DFT results

Y2O2Se (P-3m1)
functional: DFT-r2SCAN
isochoric heat capacity (50 K): 19.0 J/(mol K)
isochoric heat capacity (100 K): 54.0 J/(mol K)
isochoric heat capacity (200 K): 91.5 J/(mol K)
isochoric heat capacity (298 K): 107.0 J/(mol K)
isochoric heat capacity (600 K): 119.5 J/(mol K)
isochoric heat capacity (1000 K): 123.0 J/(mol K)

Y2PdPtAu2Ag2 (C222)
functional: PBEsol+DMFT
electronic heat capacity coefficient γ: 6.176 mJ/(mol K²)

Nb4SiC2P (P-6m2)
functional: PBEsol+DMFT
electronic heat capacity coefficient γ: 6.824 mJ/(mol K²)

Nb2C (P-3m1)
functional: PBEsol+DMFT
electronic heat capacity coefficient γ: 2.889 mJ/(mol K²)
measured: Nb2C (orthorhombic): Sommerfeld coefficient 0.84 mJ/(mol K²) (low-temperature specific heat)

TiAuGa2 (Cmcm)
functional: DFT-r2SCAN
energy above hull: 75 meV/atom
cohesive energy: 3.79 eV/atom
states at Fermi level: 0.25 per eV per atom
unenhanced Sommerfeld coefficient: 2.32 mJ/(mol K²)
density: 9.79 g/cm³
formation energy with spin-orbit coupling: -0.358 eV/atom

Y2Pt3Al9 (C2/c)
functional: DFT-r2SCAN
energy above hull: 41 meV/atom
cohesive energy: 5.02 eV/atom
states at Fermi level: 0.25 per eV per atom
unenhanced Sommerfeld coefficient: 8.3 mJ/(mol K²)
density: 7.09 g/cm³
formation energy with spin-orbit coupling: -0.901 eV/atom

La2Al2Ge3 (C2/m)
functional: DFT-r2SCAN
energy above hull: 17 meV/atom
cohesive energy: 4.50 eV/atom
states at Fermi level: 0.50 per eV per atom
unenhanced Sommerfeld coefficient: 8.19 mJ/(mol K²)
density: 5.46 g/cm³

Gd3Ag3Ge2Si (P-62m)
functional: DFT-r2SCAN
energy above hull: 0.0 meV/atom
cohesive energy: 4.32 eV/atom
states at Fermi level: 0.08 per eV per atom
unenhanced Sommerfeld coefficient: 1.71 mJ/(mol K²)
density: 8.58 g/cm³

ScPt2 (I41/amd)
functional: DFT-r2SCAN
energy above hull: 0.0 meV/atom
cohesive energy: 6.35 eV/atom
states at Fermi level: 0.35 per eV per atom
unenhanced Sommerfeld coefficient: 2.52 mJ/(mol K²)
density: 14.77 g/cm³
formation energy with spin-orbit coupling: -1.186 eV/atom

Sc3BiAs (Pnma)
functional: r²SCAN, harmonic
ratio of the lowest phonon gap's upper edge to its lower (1 if there is no gap) by r2SCAN: 1.08
zero-point energy by r2SCAN: 29.4 meV per atom
vibrational entropy at 298 K by r2SCAN: 173.0 J/(mol K)

Ca2HfTiO6 (P21/c)
functional: DFT-r2SCAN
isochoric heat capacity (50 K): 25 J/(mol K)
isochoric heat capacity (100 K): 80 J/(mol K)
isochoric heat capacity (200 K): 159 J/(mol K)
isochoric heat capacity (298 K): 197 J/(mol K)
isochoric heat capacity (600 K): 234 J/(mol K)
isochoric heat capacity (1000 K): 243 J/(mol K)

Zr3Cu2Si4 (C2/m)
functional: DFT-r2SCAN
energy above hull: 36 meV/atom
cohesive energy: 5.51 eV/atom
states at Fermi level: 0.21 per eV per atom
unenhanced Sommerfeld coefficient: 4.50 mJ/(mol K²)
density: 6.01 g/cm³